Formula, Method, Remark, Result
rhombohedral Pt₃Te₄(0001) on a tetragonal YB₄(100) substrate, r2SCAN+rVV10, -, interfacial work of separation 1.78 J/m^2; minimum distance across the interface d_min 2.21 Å; work function difference (Pt₃Te₄ minus YB₄) 0.963 eV
F-43m BeS(110) on Pnma SrZrO3(001), r2SCAN+rVV10, -, interfacial work of separation 2.04 J/m^2; minimum distance across the interface d_min 1.56 Å; interface dipole potential 2.34 eV
P-6m2 TaN(11-20) on Pmc21 ScAlN2(100) [wurtzite (11-20)], r2SCAN+rVV10, this method failed a lab check: work of separation, interfacial work of separation 2.78 J/m^2
cubic LuS(100) on a body-centered cubic Nb(100) substrate, r2SCAN+rVV10, -, interfacial work of separation 2.10 J/m^2; minimum distance across the interface d_min 2.55 Å; work function difference (LuS minus Nb) -1.14 eV
hexagonal SrP(101̄0) on an orthorhombic LiC(101) substrate, r2SCAN+rVV10, -, interfacial work of separation 0.82 J/m^2; minimum distance across the interface d_min 2.51 Å; interface dipole potential 0.28 eV
Ia-3 Sc2O3(110) on Ia-3 In2O3(110), r2SCAN+rVV10, -, interfacial work of separation 3.03 J/m^2; minimum distance across the interface d_min 2.08 Å; interface dipole potential -0.79 eV
"bct In(001) on a monoclinic CoGe(110) substrate, lattice match 2", r2SCAN+rVV10, -, interfacial work of separation 2.43 J/m^2; minimum distance across the interface d_min 2.58 Å; work function difference (In minus CoGe) -0.751 eV
trigonal HfSe₂(0001) on an orthorhombic SiS₂(100) substrate, r2SCAN+rVV10, -, interfacial work of separation 0.132 J/m^2; minimum distance across the interface d_min 3.55 Å; interface dipole potential 0.0839 eV